Calculated properties

A random alloy of Zr0.5Hf0.5CuSi2 (P4/nmm) was studied in r2SCAN, where its mixing energy equals 0.3 meV/atom, its interaction parameter equals 0.006 eV per shared site, its density equals 6.93 g/cm³ and its volume above Vegard's law equals -0.1 %.
Within r2SCAN, a statistically disordered mixed crystal of Gd$_{1.5}$La$_{0.5}$O$_3$ (P$\bar{3}$m1) is found to have a mixing energy of 10.2 meV/atom, an interaction parameter of 0.136 eV per shared site, a density of 7.95 g/cm³ and a volume above Vegard's law of 0.1 %.
A statistically disordered mixed crystal of GdGa$_{0.75}$V$_{0.25}$O$_3$ (Pnma) was studied in r²SCAN+U, where its mixing energy equals 1.5 meV/atom, its interaction parameter equals 0.039 eV per shared site, its net spin moment equals 1.30 μB/atom, its density equals 7.94 g/cm³ and its volume above Vegard's law equals 0.0 %.
Within r2SCAN, a statistically disordered mixed crystal of Ag$_{0.5}$Ga$_{1.5}$O$_3$ (C2/m) (remark: The cell didn't keep the structure that is given, since its atoms moved up to 0.9 Å from their sites, so its values are those of a distorted form) is found to have a mixing energy of 58.2 meV/atom, an interaction parameter of 0.775 eV per shared site, a net spin moment of 0.03 μB/atom, a density of 6.18 g/cm³ and a volume above Vegard's law of 0.1 %.
Within r2SCAN, a statistically disordered mixed crystal of Ga$_{1.5}$In$_{0.5}$O$_3$ (R$\bar{3}$c) is found to have a mixing energy of 35.1 meV/atom, an interaction parameter of 0.468 eV per shared site, a density of 6.70 g/cm³ and a volume above Vegard's law of 0.4 %.
Within r2SCAN, a statistically disordered mixed crystal of CoCrB (I4/mcm) is found to have a mixing energy of 38.8 meV/atom, an interaction parameter of 0.233 eV per shared site, a net spin moment of 0.47 μB/atom, a density of 7.48 g/cm³ and a volume above Vegard's law of 1.1 %.
A random alloy of Gd0.375Ca0.625TiO3 (Pnma) was studied in r²SCAN+U, where its mixing energy equals -3.6 meV/atom, its interaction parameter equals -0.077 eV per shared site, its net spin moment equals 0.45 μB/atom, its density equals 5.22 g/cm³ and its volume above Vegard's law equals 0.1 %.
A statistically disordered mixed crystal of BeSe$_{0.108}$Te$_{0.892}$ (F$\bar{4}$3m) was studied in r2SCAN, where its mixing energy equals 12.5 meV/atom, its interaction parameter equals 0.260 eV per shared site, its density equals 4.96 g/cm³ and its volume above Vegard's law equals 0.0 %.
Within r2SCAN, a statistically disordered mixed crystal of B$_{0.077}$Al$_{0.923}$P (F$\bar{4}$3m) is found to have a mixing energy of 51.7 meV/atom, an interaction parameter of 1.457 eV per shared site, a density of 2.38 g/cm³ and a volume above Vegard's law of 0.1 %.